DFT results

r²SCAN gives Ir3 Si2 Sr1 in P6/mmm a permittivity at 633 nm (ε1) of -5.4 and a permittivity at 633 nm (ε2) of 11.
r²SCAN predicts that Mn6 Pt1 Ru1 in P4/mmm has an absorption of a small sphere in water (400 to 700 nm) of 12 μm²/μm³ and an absorption of a small sphere in water (700 to 1350 nm) of 3.4 μm²/μm³.
r²SCAN gives Fe1 O1 S1 Sn1 in P4/nmm a quadrupole coupling size (O) of 2.29 MHz and a highest NQR line (O) of 0.687 MHz.
r²SCAN gives As3 C1 Sc8 Se3 in R-3m a mean Bader basin volume (Sc) of 12.5 Å³, a mean Bader basin volume (C) of 19.5 Å³, a mean Bader basin volume (As) of 32.7 Å³ and a mean Bader basin volume (Se) of 31.9 Å³.
r²SCAN gives Co4 V1 Zr1 in F-43m a site moments (Zr) of -0.17 μB, a site moments (V) of 1.67 μB and a site moments (Co) of 1.54 μB.
r²SCAN predicts that In1 La1 Y1 in I4mm has an interband ε2 (0.5 eV) of 34, an interband ε2 (0.75 eV) of 40, an interband ε2 (1 eV) of 34, an interband ε2 (1.25 eV) of 32, an interband ε2 (1.5 eV) of 25 and an interband ε2 (2 eV) of 21.
r²SCAN predicts that Bi3 Ti4 in I-43d has a nearest neighbours (Ti–Bi) of 2.93 Å.
HSE06 predicts that As1 Ba2 Cu1 O1 in P21/m has a computed least direct gap of 1.20 eV and a computed band gap with spin-orbit coupling of 1.21 eV.